With r2SCAN, we obtain for orthorhombic LaIrIn2 (space group Cmcm) a cell volume (Z = 4) of 373.8 Å³ and a volume per atom of 23.36 Å³.
Calculations on orthorhombic SrNi2Si (space group Pmmn) with r2SCAN yield a unit cell volume of 146.8 Å³ and a number of atoms in the cell of 8.
With PET-OMat-S (machine-learned potential), we obtain for trigonal ScFeAl2O6 (space group P-3m1) (remark: not the ground state) a conventional cell volume (10 atoms) of 103.4 Å³ and a volume per atom of 10.34 Å³.
Calculations on hexagonal Co2Mn3O8 (space group P6_3mc) with r²SCAN+U yield a volume of the unit cell (Z = 2) of 264.4 Å³ and a volume per atom of 10.17 Å³.
With r²SCAN+rVV10, we obtain for monoclinic K2VSbSe2S3 (space group P2_1) a cell volume V (18 atoms) of 518.9 Å³ and a volume per atom of 28.83 Å³.
With r²SCAN+rVV10, we obtain for tetragonal ZrAsSe (space group P4/nmm) a unit cell volume (6 atoms) of 118.0 Å³.
Calculations on ilmenite zinc metastannate with r2SCAN yield a unit-cell volume (hexagonal axes, Z = 6) of 342.0 Å³ and a volume per atom of 11.40 Å³.
Calculations on α-gallium with PBE yield a cell volume of 164.3 Å³ and a number of atoms in the cell of 8.
With r2SCAN, we obtain for SrYAuS3 (space group Cmcm) a unit cell volume of 549.4 Å³ and a number of formula units Z of 4.
Calculations on trigonal lithium aluminum disulfide (space group P3m1) with PBE yield a cell volume V (Z = 1) of 80.71 Å³.
With PBEsol+D3(BJ), we obtain for cubic Cd3ZnS4 (space group P-43m) a unit cell volume of 181.2 Å³ and a number of atoms in the cell of 8.
Calculations on rhombohedral SrZnC2O6 (space group R-3) with WC yield a cell volume V (hexagonal axes) of 345.2 Å³ and a number of formula units Z of 3.
With r²SCAN+U, we obtain for monoclinic CoMnF4 (space group P2/m) a unit cell volume of 220.3 Å³ and a number of atoms in the cell of 18.
With RPBE, we obtain for K2EuGeSe5 (space group P21/c) (remark: it relaxed far from the starting structure) a volume of the conventional unit cell of 1171 Å³ and a number of atoms in the cell of 36.
Calculations on trigonal TaNbW2Co8 (space group P3m1) with BEEF-vdW yield a volume of the unit cell of 148.8 Å³, a number of formula units Z of 1 and a volume per atom of 12.40 Å³.
With r2SCAN, we obtain for trigonal Mg2BeHg3Te6 (space group P3m1) a cell volume V (Z = 1) of 394.1 Å³ and a volume per atom of 32.84 Å³.
Calculations on orthorhombic Sr2Zr2Se3Te3 (space group Amm2) with rev-vdW-DF2 yield a unit cell volume of 609.9 Å³ and a number of formula units Z of 2.
With r2SCAN, we obtain for tetragonal LuSc2WRu4 (space group I4/mmm) a unit cell volume (16 atoms) of 258.9 Å³.
With r²SCANh, we obtain for monoclinic AlSb3O8 (space group C2) a volume of the conventional unit cell (Z = 2) of 303.8 Å³.
With MACE-MPA-0 (machine-learned potential), we obtain for rhombohedral MgHg6Se5Te2 (space group R3m) a unit-cell volume (hexagonal axes, Z = 3) of 1364 Å³ and a volume per atom of 32.47 Å³.
With r²SCAN+rVV10, we obtain for tetragonal Ba2CdTe2F2 (space group P-4m2) a cell volume V of 195.7 Å³, a number of atoms in the cell of 7 and a volume per atom of 27.95 Å³.
Calculations on orthorhombic PdAg3 (space group Pnnm) with EAM (force field) yield a unit cell volume (Z = 2) of 131.2 Å³.
With SG4, we obtain for BaMgAg2In2 (space group P-3m1) a unit cell volume of 154.4 Å³ and a number of formula units Z of 1.
Calculations on hexagonal Gd5Si3 (space group P6_3/mcm) with optB88-vdW yield a unit cell volume (16 atoms) of 406.4 Å³.